Calculated properties

compound, space group, case, functional, share of the heat-carrying phonons' scattering that is by four-phonon collisions at 300 K by the Boltzmann equation in r2SCAN [%], free path beyond which half of the heat is carried at 300 K by the Boltzmann equation in r2SCAN [nm]
Mo3N2, C2/m, temperature: 300, r2SCAN, 2.4, 57.6